## I23 Bi12SiO20(100) on I41/a CaMoO4(001)
r²SCAN+rVV10 results
ideal work of separation: 0.686 J m-2
minimum interfacial distance: 2.30 Å
interface dipole Δ: -0.840 eV

## LiPb(10-11) on YInO3(10-10)
r²SCAN+rVV10 results
remark: this method failed a lab check: work of separation
ideal work of separation: 1.71 J m-2

## cubic CdS(110) on CuAlTe2(110)
r²SCAN+rVV10 results
ideal work of separation: 1.13 J m-2
minimum interfacial distance: 2.26 Å
interface dipole Δ: -0.0647 eV

## AlSb(110) on CaF2(110)
r²SCAN+rVV10 results
ideal work of separation: 0.57 J m-2
minimum interfacial distance: 1.76 Å
interface dipole Δ: 1.98 eV

## CaTa4O11(10-12) on WS2(0001)
r²SCAN+rVV10 results
ideal work of separation: 0.237 J m-2
minimum interfacial distance: 2.85 Å
interface dipole Δ: 0.706 eV

## LiI(100) on RbLaSe2(10-11)
r²SCAN+rVV10 results
ideal work of separation: 0.40 J m-2
minimum interfacial distance: 2.43 Å
interface dipole Δ: 0.44 eV

## Ti3Ge(110) on GaSb(110)
r²SCAN+rVV10 results
remark: this method failed a lab check: work of separation
ideal work of separation: 1.92 J m-2

## LaB6(111) on ZrS2(0001)
r²SCAN+rVV10 results
remark: this method failed a lab check: work of separation
ideal work of separation: 0.55 J m-2